DFT results

[PBE] FeCo3 (Pmm2, #25): unit cell volume = 44.49 Å³, number of formula units Z = 1
[r²SCAN] CuInO (P4/nmm, #129): unit cell volume (6 atoms) = 78.78 Å³, volume per atom = 13.13 Å³
[r²SCAN] RuGe (Pm-3m, #221): unit cell volume = 27.27 Å³, number of formula units Z = 1, volume per atom = 13.63 Å³
[r²SCAN] Ba3CaSi8 (R32, #155): unit cell volume (hexagonal axes) = 880.2 Å³, number of formula units Z = 3